PET-OMat-S (machine-learned potential) predicts that MgHg2MnTe4 (space group P-4m2) (remark: not the ground state) has a unit cell volume of 278.8 Å³, a number of atoms in the cell of 8 and a volume per atom of 34.85 Å³.

PBE predicts that BiTiO3 (space group R3m) has a unit cell volume (hexagonal axes, Z = 3) of 193.7 Å³ and a volume per atom of 12.91 Å³.

r2SCAN gives Cd5SSe3Te (space group Imm2) a unit cell volume of 586.2 Å³, a number of formula units Z of 2 and a volume per atom of 29.31 Å³.

r2SCAN predicts that D022 titanium trialuminide (space group I4/mmm) has a unit cell volume of 125.2 Å³ and a number of formula units Z of 2.

r2SCAN predicts that Ba2GeP2 (space group P2_1/c) has a unit cell volume (20 atoms) of 599.2 Å³.

PBE+SOC gives cubic RbPbI3 (space group Pm-3m) a unit cell volume of 260.7 Å³ and a number of atoms in the cell of 5.

r2SCAN gives spinel cobalt rhodite a unit cell volume of 614.3 Å³, a number of formula units Z of 8 and a volume per atom of 10.97 Å³.

r2SCAN predicts that ordered Sc0.625In0.375N (space group Immm) has a unit cell volume of 379.8 Å³ and a number of atoms in the cell of 32.

WC predicts that Ga3InP3Sb (space group Amm2) has a unit cell volume of 377.5 Å³ and a number of formula units Z of 2.

PBEsol predicts that PtNiGa (space group P6_3/mmc) has a unit cell volume (6 atoms) of 78.05 Å³.

r2SCAN0 predicts that sodium iridate (space group C2/m) has a unit cell volume of 262.8 Å³, a number of atoms in the cell of 24 and a volume per atom of 10.95 Å³.

r2SCAN gives Zr6PtCd (space group Pm-3) a unit cell volume of 168.7 Å³ and a number of atoms in the cell of 8.